* BiS2 (P21/c): r2SCAN+rVV10 cell volume V (Z = 4) 283.3 Å³
* orthorhombic BiCaO2Br (Cmcm): r2SCAN+rVV10 volume of the conventional unit cell (20 atoms) 387.0 Å³
* NaGdSiS4 (Pnma): r²SCAN unit cell volume 678.2 Å³, number of atoms in the cell 28
* Co2AgAl4 (R3m): GGA-PBEsol conventional cell volume (hexagonal axes) 292.2 Å³, number of formula units Z 3, volume per atom 13.91 Å³
* tetragonal lead(II) chloride (P4_2/mnm): r²SCAN cell volume V (6 atoms) 201.9 Å³
* cubic intermetallic Pt3Au (Pm-3m): PET-OMAD-S (machine-learned potential) cell volume 61.85 Å³, number of formula units Z 1
* cubic cadmium telluride (CdTe2) (Pa-3): r2SCAN+rVV10 unit cell volume (Z = 4) 369.2 Å³
* rhombohedral NiCo2Ti3P6O24 (R3): r2SCAN+U cell volume V (hexagonal axes) 1300 Å³, number of atoms in the cell 108
* Mg2SnO4 (Pbam): SevenNet-l3i5 (machine-learned potential) unit cell volume 161.5 Å³, number of formula units Z 2
* monoclinic tantalum aluminum silicide (Ta3Al2Si4) (C2): r²SCAN cell volume V (18 atoms) 270.7 Å³, volume per atom 15.04 Å³
* rhombohedral potassium indium bromide (KInBr3) (R3): GGA-PBEsol unit-cell volume (hexagonal axes, Z = 6) 1057 Å³
* monoclinic Cd2MgAsClI2 (Pm): r²SCAN unit cell volume (Z = 1) 243.6 Å³
* SrGaS3 (P21/c): r²SCAN cell volume 470.2 Å³, number of formula units Z 4
* RhIrAl2 (P4/mmm): MACE-MPA-0 (machine-learned potential) unit cell volume (4 atoms) 54.26 Å³
* orthorhombic In2GaZnAu4Eu2 (C222): HISS volume of the unit cell 462.7 Å³, number of formula units Z 2, volume per atom 23.13 Å³
* HfO2 (P42/nmc): GGA-PBE unit-cell volume (6 atoms) 67.96 Å³
* Ta2MoVC4 (C2/m): GGA-PBE conventional cell volume (Z = 2) 166.6 Å³
* hexagonal calcium silver zinc phosphide (Ca2AgZn2P3) (P6_3/mmc): r²SCAN unit cell volume 319.0 Å³, number of atoms in the cell 16, volume per atom 19.94 Å³
* tetragonal intermetallic VAu8 (I4/mmm): GGA-PBEsol (remark: not the ground state) unit cell volume 302.1 Å³, number of atoms in the cell 18
* Mg4MoW3N8 (Imm2): GGA-PBEsol unit cell volume (32 atoms) 307.9 Å³
* tetragonal Nb2Al2Ca3BaO12 (I4mm): SevenNet-l3i5 (machine-learned potential) unit cell volume 493.7 Å³, number of atoms in the cell 40
* Cs2Na2HgSb2 (R-3m): r2SCAN+D3(BJ) unit-cell volume (hexagonal axes) 917.0 Å³, number of formula units Z 3, volume per atom 43.67 Å³
* orthorhombic PdIF (Pca2_1): rev-vdW-DF2 unit cell volume 253.2 Å³, number of formula units Z 4
* CuHg2AlTe4 (I-4): r2SCAN+rVV10 cell volume (16 atoms) 489.0 Å³
* orthorhombic lithium manganese vanadium oxide (LiMnVO4) (Cmcm): r²SCAN (remark: not the ground state) unit cell volume (28 atoms) 312.2 Å³
* rhombohedral potassium sodium bromide (KNa4Br5) (R-3m): GGA-PBEsol conventional cell volume (hexagonal axes) 830.6 Å³, number of formula units Z 3
* tetragonal ditantalum boride (I4/mcm): r²SCAN unit cell volume 163.4 Å³, number of formula units Z 4, volume per atom 13.61 Å³
* delafossite ScAgO2 (R-3m): r²SCAN cell volume (hexagonal axes) 165.4 Å³, number of atoms in the cell 12
* T2-Al2MgC2 (P-3m1): r²SCAN volume of the unit cell 57.00 Å³, number of formula units Z 1, volume per atom 11.40 Å³
* orthorhombic molybdenum rhenium telluride (Mo3ReTe8) (Pmm2): optB88-vdW unit cell volume (12 atoms) 325.9 Å³, volume per atom 27.16 Å³
* Na3Nd2PmTe6 (C2/m): r2SCAN+rVV10 volume of the unit cell (24 atoms) 784.6 Å³, volume per atom 32.69 Å³
* HfAl6 (Cmmm): r²SCAN volume of the conventional unit cell 461.7 Å³, number of formula units Z 4